Formula & Symmetry & Theory & Relative change in magnetic moment per unit volumetric strain, (dM/M)/(dV/V) & Modulus of hydrostatic compression [GPa] \\
\hline
full-Heusler MnRh$_{2}$Si & - & r2SCAN & 0.19 & 227 \\
CoGe$_{2}$LaPd & I$\bar{4}$m2, tetragonal & r2SCAN & 0.74 & 108 \\
GaTi$_{2}$V & Ama2, orthorhombic & r2SCAN & 2.04 & 121 \\
Ta2FeSi2 & C2/m & r2SCAN & 12.1 & 211 \\
Cu3Mn3O8 & R-3m & r2SCAN+U & 0.86 & 172 \\
MnAlO4 & I41md & r2SCAN+U & 0.99 & 221 \\
cubic inverse Heusler GaMn$_{2}$Rh & - & r2SCAN & 0.67 & 132 \\
MnNbS$_{5}$ & P2$_{1}$/m, monoclinic & r2SCAN+rVV10 & 0.19 & 29.5 \\
As$_{2}$MnNi$_{7}$ & I4/mmm, tetragonal & r2SCAN & 1.52 & 169 \\
Al$_{5}$Ba$_{4}$GaSr & P$\bar{6}$m2, hexagonal & r2SCAN & -0.22 & 30.3 \\
CoHfPdZn & F$\bar{4}$3m, cubic & r2SCAN & 1.09 & 157 \\
AgCuO$_{4}$Pd & Imma, orthorhombic & r2SCAN & 1.68 & 138 \\